First-principles data

BaSnO2 [Cmc21]
functional: rVV10
cell volume (16 atoms): 315.4 Å³

K₂CaPbCl₆ [P2₁/c]
functional: r2SCAN+rVV10
cell volume: 584.8 Å³
number of formula units Z: 2